Simulation summary

[r2SCAN+rVV10] (211)-oriented YWB₄ surface (space group Pbam) (remark: about 0.6 eV less on a face of like energy): surface semi-local DFT electron affinity (EA) = 4.07 eV
[DFT (r2SCAN)] FePt6Cu (space group Fm-3m): nearest-neighbour Fe–Pt distance = 2.74 Å, nearest-neighbour Pt–Cu distance = 2.74 Å
[DFT (r2SCAN)] SiGe (110) contacted by Er: interface energy = -1.86 J/m²
[r2SCAN on a learned potential's paths] TiMoAl6 (space group P4/mmm), Al migration by the interstitial mechanism, path: the easiest: diffusion energy barrier = 0.92 eV
[r2SCAN+rVV10] P63/mmc Nd(0001) on Fm-3m CaF2(111), fit 2 (remark: this method failed a lab check: work of separation): work of separation = 0.633 J/m²
[DFT (r2SCAN)] Ca₄PtAu₃ (space group Pmm2): position of the reflectivity dip = 650 nm, reflectance at the dip = 42 %
[DFT (r2SCAN)] Hf₃Bi (space group Cmcm): mean atoms-in-molecules (AIM) basin volume for Hf = 20.5 Å^3, mean atoms-in-molecules (AIM) basin volume for Bi = 30.5 Å^3
[DFT (r2SCAN)] (010)-oriented V₂Ru surface (space group Cmcm), t_film = 12.6 Å: electronic DOS in a window of about ±0.2 eV centered on the Fermi energy = 0.819 states/eV per atom
[hybrid DFT (HSE06)] RbK₄Np₃O₁₂ (space group Im3̄m): calculated smallest direct band-gap energy E_g,dir = 2.87 eV
[DFT (r2SCAN)] Sn₃Ge₂Si (space group I4̄m2): heat of formation = 0.07 eV atom⁻¹
[DFT (r2SCAN)] Fe₆Al₅ (space group C2/m) (remark: metallic, and in good metals electrons carry most of the heat): Pugh's ratio B/G = 1.80, speed of longitudinal sound waves = 6.65 km s⁻¹, transverse speed of sound = 3.76 km s⁻¹, mean sound speed = 4.18 km s⁻¹, θ_Debye = 529 K, κ_min = 1.4 W/m·K
[r2SCAN+U] MnGaTeO6 (space group C2/c): calculated smallest direct band-gap energy E_g,dir = 0.90 eV, calculated band gap including spin-orbit coupling = 0.79 eV
[hybrid DFT (HSE06)] Sn₂Ge₃Se₂Te₃ (space group Cm): calculated energy gap = 0.32 eV
[DFT (r2SCAN)] WCr22C6 (space group Fm-3m): electronic density of states N(E_F) with SO coupling = 0.59 per eV per atom, SOC-corrected cohesive energy = 4.36 eV atom⁻¹
[DFT (r2SCAN)] CoIr₇ (space group Fm3̄m): σ_abs/V for a small spherical nanoparticle in water at λ = 400–700 nm = 7.8 μm²/μm³, σ_abs/V for a small spherical nanoparticle in water at λ = 700–1350 nm = 2.1 μm²/μm³
[DFT (r2SCAN)] SmReCo (space group Cmcm): elastic shear modulus = 44.2 GPa, modulus of elasticity in tension = 120 GPa
[DFT (r2SCAN)] CaIn₂Ga (space group P4/mmm): average volume per atom = 23.8 Å³/atom
[DFT (r2SCAN)] K4PaO5 (space group P-1): hull distance = 52 meV per atom, crystal binding energy relative to isolated atoms = 4.73 eV atom⁻¹, ρ = 4.22 g/cc, formation energy with SOC = -2.368 eV atom⁻¹
[DFT (r2SCAN)] (100)-oriented Zr₃TiN₄ surface (space group I4/mmm): E_surf = 1.50 J/m²
[r2SCAN0] Hf₂IrRhAs₂ (space group P4̄m2): calculated energy gap = 1.57 eV
[DFT (r2SCAN)] CaZnSi₂O₆ (space group C2/c): mean atoms-in-molecules (AIM) basin volume for Ca = 11.5 Å^3, mean atoms-in-molecules (AIM) basin volume for Zn = 11.3 Å^3, mean atoms-in-molecules (AIM) basin volume for Si = 2.8 Å^3, mean atoms-in-molecules (AIM) basin volume for O = 16.0 Å^3
[r2SCAN+rVV10 with HSE06 band edges] ScAl₃N₄ (010) [wurtzite (11-20)]/ZrCl₂ (0001) heterojunction: VBO (ScAl₃N₄ − ZrCl₂) = -1.57 eV, CBO (ScAl₃N₄ − ZrCl₂) = 2.10 eV
[vdW-DF-C09] Ir2CuZn5 (space group I4/mmm), Ru substituting for Ir, 1 in 8 (remark: doubtful: it includes the strain energy of another functional's geometry): energy of substitution = 0.37 eV
[hybrid DFT (HSE06)] Ag₃Zn₂F₈ (space group C2/m): calculated energy gap = 0.72 eV
[r2SCAN+U] LiCrW₂O₈ (space group C2/c), T/K = 600: frequency at which the normalised accumulated lattice thermal conductivity for 100 nm crystallites reaches 50% = 72 cm-1, frequency at which the normalised accumulated lattice thermal conductivity for 100 nm crystallites reaches 90% = 403 cm-1
[r2SCAN+rVV10] CsNpRuS3 (space group P21/m): Np-projected spin moment magnitude from a calculation with spin-orbit coupling = 3.13 Bohr magnetons, Ru-projected spin moment magnitude from a calculation with spin-orbit coupling = 0.16 Bohr magnetons
[DFT (r2SCAN)] CaYGa₆ (space group Pmm2): ε_2 at 0.5 eV excluding the intraband (Drude) term = 97, ε_2 at 0.75 eV excluding the intraband (Drude) term = 51, ε_2 at 1 eV excluding the intraband (Drude) term = 42, ε_2 at 1.25 eV excluding the intraband (Drude) term = 41, ε_2 at 1.5 eV excluding the intraband (Drude) term = 41, ε_2 at 2 eV excluding the intraband (Drude) term = 27
[r2SCAN with HSE06 band edges] GaP (001) contacted by V (remark: this method failed a lab check: a barrier's change between two contacts on one III–V crystal; this method failed a lab check: a barrier's change between two nitrides or other such compounds on Si or Ge): electron injection barrier = 1.13 eV, hole injection barrier = 1.10 eV
[r2SCAN+U+rVV10] K4MnBr6 (space group R-3c), at 300 K: frequency ω at which the normalized cumulative κ_L reaches 50% = 26 cm-1, frequency ω at which the normalized cumulative κ_L reaches 90% = 82 cm-1
[r2SCAN with HSE06 band edges] Aurivillius-phase SrBi2Ta2O9 (space group Cmc21): Fermi-level limit for hole doping measured upward from the top of the valence band = 1.39 eV, n-type Fermi-level limit below the conduction band edge = 0.64 eV
[r2SCAN+rVV10] Na₃Nd₂SmTe₆ (space group C2/m) (remark: 4f levels left out): hull distance = 0.0 meV per atom, ρ = 5.41 g/cc, formation energy with SOC = -1.565 eV atom⁻¹
[r2SCAN+rVV10 with HSE06 band edges] monolayer SnS on PdTe2 (remark: this method failed a lab check: a barrier's change between two contacts, against spectra): electron injection barrier = 1.294 eV, hole injection barrier = 0.843 eV